First-principles data

Task: estimate the r2SCAN result for a Fe5Ni3(221) slab (Cmmm) (top layer FeNi, then Fe3Ni).
Answer: isotropic part of the surface stress tensor (positive for tension) 2.0 N/m

Q: What does r2SCAN give for a Zn3Se2S(010) slab (Cc) (top layer Zn2SeS, then Zn2Se2)?
A: The isotropic part of the surface stress tensor (positive for tension) is 0.1 N/m.

Task: estimate the r2SCAN result for a Sr2Al(001) slab (C2/m) (top layer Sr, then Sr and Al).
Answer: isotropic part of the surface stress tensor (positive for tension) 0.4 N/m

Task: estimate the r2SCAN result for a Sr2Rh(110) slab (Fm-3m) (top layer Sr2Rh, then Sr2Rh).
Answer: isotropic part of the surface stress tensor (positive for tension) 0.6 N/m

Q: What does r2SCAN give for an orthorhombic MnAl6(110) slab (top layer Al, then 2 Al)?
A: The isotropic part of the surface stress tensor (positive for tension) is 0.9 N/m.

Q: What does r2SCAN give for a Mg3Au(0001) slab (P-3c1) (top layer 3 Mg, then Mg)?
A: The isotropic part of the surface stress tensor (positive for tension) is 1.3 N/m.

Task: estimate the r²SCAN+rVV10 result for the (100) face of CrO3 (chromic anhydride) (Ama2) (top layer half a layer of CrO2, then O).
Answer: isotropic part of the surface stress tensor (positive for tension) -0.3 N/m

Q: What does r2SCAN give for a Sc4SeS2(0001) slab (R-3m) (top layer Sc, then S)?
A: The isotropic part of the surface stress tensor (positive for tension) is 0.6 N/m.

Q: What does r2SCAN give for the (011) face of AlNbO4 (aluminum orthoniobate) (P2/c) (top layer O, then Al)?
A: The isotropic part of the surface stress tensor (positive for tension) is 0.3 N/m.

Q: What does r2SCAN give for the (210) surface of MnCoP (Pnma) (ending in P over Mn)?
A: The isotropic part of the surface stress tensor (positive for tension) is 1.5 N/m.

Task: estimate the r2SCAN result for a Sc3Pt2Ga4(001) slab (C2/m) (top layer Ga, then Sc).
Answer: isotropic part of the surface stress tensor (positive for tension) 1.5 N/m

Q: What does r2SCAN give for the (101) face of PbO2 (plumbic oxide) (Pnma) (top layer O, then Pb)?
A: The isotropic part of the surface stress tensor (positive for tension) is 2.7 N/m.